Computed values

crystal; space group; theory; extinction ratio of the wire grid at 248 nm [dB]; 248 nm transmittance as a wire-grid polarizer [%]
FeGeO3 clinopyroxene; C2/c; Meep, on r2SCAN+U with the gap of HSE06; 5.3; 80
tetragonal MnZn2; I4_1/amd; Meep, on r2SCAN; 27.3; 47
rhombohedral Ca2Zn17; R-3m; Meep, on r2SCAN; 18.2; 51